Calculated properties

Li₈TaO₆ (space group P1̄)
functional: derived from displacements and Berry phases for the dielectric response (r²SCAN)
ω_min of the polar optical modes: 185 cm-1